1. AsCo$_8$O$_{28}$P$_7$ (space group #1): r2SCAN+U theoretical density 4.08 g cm⁻³, energy relative to competing phases 8 meV per atom
2. PdS$_2$Sn (space group #166): SG4 lowest zone-center optical phonon frequency (negative if imaginary) 100.2 1/cm
3. C$_{10}$H$_7$BF$_2$ (space group #14): r2SCAN+rVV10 splitting of the top two valence bands 0.00 eV
4. Cl$_6$HgNpRb$_2$ (space group #148): HSE06 calculated E$_{gap}$ 2.14 eV
5. a-Zr$_2$Al$_2$O$_7$, W$_{\mathrm{Zr}}$, avg. over sites: HSE06 (remark: this method missed its lab check; a learned potential made the glass) E$_t$ − E$_V$, vertical transition +2 → +1 4.01 eV, vertical transition level (+2 → +1), depth below the conduction band minimum 1.26 eV, E$_t$ − E$_V$, vertical transition +1 → +2 1.68 eV, vertical transition level (+1 → +2), depth below the conduction band minimum 3.59 eV, E$_t$ − E$_V$, vertical transition +1 → 0 4.84 eV, vertical transition level (+1 → 0), depth below the conduction band minimum 0.43 eV
6. La$_2$NbO$_6$Rb (space group #12), 300 K: r²SCAN phonon frequency below which 50% of the heat is carried for a grain size of 100 nm 58 1/cm, phonon frequency below which 90% of the heat is carried for a grain size of 100 nm 253 1/cm
7. La$_2$O$_5$S$_2$Ti$_2$ (space group #139): r²SCAN energy above the ground-state hull 6 meV per atom, atomisation energy per atom 6.58 eV/atom, theoretical density 4.83 g cm⁻³
8. Ga3O3(AsO4) (space group R3m), at 300 K: r²SCAN cubic anharmonicity of the forces at classical thermal amplitudes as a percentage of the harmonic term 15, four-phonon percentage of the total scattering rate of heat-carrying phonons 22, percentage contribution of tunneling to thermal conductivity 9
9. Mo9O23F8 (space group P1): r2SCAN+U+rVV10 theoretical density 4.03 g cm⁻³, energy relative to competing phases 56 meV per atom
10. NiPdTe$_4$ (space group #10): r2SCAN+rVV10 average QTAIM atomic volume of Ni 12.7 Å³, average QTAIM atomic volume of Pd 18.2 Å³, average QTAIM atomic volume of Te 27.6 Å³
11. AuIn$_3$La$_2$ (space group #25): r²SCAN (remark: metallic, and in good metals electrons carry most of the heat) B/G 1.74, speed of sound (longitudinal) 3.64 km/s, transverse acoustic velocity 2.08 km/s, average speed of sound 2.31 km/s, T$_D$ 228 K, minimum lattice thermal conductivity κ$_{min}$ 0.48 W m-1 K-1
12. At$_3$P (space group #148): rev-vdW-DF2 C13 5.78 GPa, C33 20.86 GPa, C44 8.40 GPa, Poisson's ratio (Voigt–Reuss–Hill average) 0.201
13. AuGaLaZn$_2$ (space group #107): HSE06 calculated E$_{gap}$ 0.00 eV
14. AsBi$_2$Te$_6$Tl$_3$ (space group #12): r2SCAN+rVV10 As–Te nearest-neighbor distance 2.93 Å, Bi–Te nearest-neighbor distance 3.13 Å, Tl–Te nearest-neighbor distance 3.33 Å
15. GaN$_2$Sc (space group #166), constrained to the InGaN$_2$ lattice: evGW0@r2SCAN calculated E$_g$ (direct) 3.737 eV
16. AsOsSb (space group #31): r²SCAN energy above the ground-state hull 22 meV per atom, atomisation energy per atom 4.66 eV/atom, theoretical density 11.09 g cm⁻³, energy of formation including the spin-orbit interaction -0.137 eV/atom
17. AlCoIr$_2$, (11-20) slab, thickness ≈ 8 Å: HSE06 magnetic moment 0.52 μ_B/atom
18. HfO$_{1.875}$Se$_{0.125}$ (space group #14), random solid solution: HSE06 calculated E$_{gap}$ 3.91 eV
19. PtSnTe (space group #29), electrons as charge carriers: r2SCAN + SOC (remark: The undoped crystal's own electrons and holes change the coefficient by 10 μV/K or more up to 10¹⁹ per cm³ at 300 K, up to 10²⁰ at 600 K and up to 10²⁰ at 900 K, and the second set's often at heavier doping and lower temperature too. Those values, of which some even have their sign reversed, hang on the gap, and on giving electrons and holes the same relaxation time. r2SCAN usually makes a gap too narrow. HSE06 gives these bands a gap of 0.17 eV) S (900 K, doping 1e+18 cm⁻³) 45 μV K⁻¹, S (900 K, doping 1e+19 cm⁻³) 32 μV K⁻¹, S (900 K, doping 1e+20 cm⁻³) -84 μV K⁻¹, S (900 K, doping 1e+21 cm⁻³) -98 μV K⁻¹
20. BaEr$_2$O$_5$Pt (space group #62): r²SCAN theoretical density 9.69 g cm⁻³, energy relative to competing phases 46 meV per atom
21. spinel nickel orthogermanate, at a pressure of 12 GPa: r²SCAN max. atomic spin moment m$_s$ 1.665 μ_B; vs experiment: Ni2GeO4 (spinel, Fd-3m) at ambient pressure: ordered moment = 2.2 μB (for Ni, neutron diffraction)
22. Ge$_3$PtSr$_2$ (space group #25): r²SCAN unscreened Drude plasma energy 3.32 eV, unscreened plasma energy (minimum over polarisation directions) 2.65 eV, lowest-energy plasmon 12.99 eV, absorptance averaged over the solar spectrum in the opaque limit 54 %, T$_{vis}$ of a 10 nm film 30 %, width of the energy range where the principal components of Re ε differ in sign 0.00 eV
23. MgMnTe2 (space group I-42d): r²SCAN theoretical density 4.25 g cm⁻³, energy relative to competing phases 14 meV per atom, atomisation energy per atom 3.19 eV/atom
24. a-S-Te-Ge-Ga (36.5 at.% Te, 9 at.% Ge and 8 at.% Ga, balance S): a learned potential mass per unit volume 4.089 g cm⁻³, atomic number density 33.453 atoms/nm³, average coordination number Z 2.435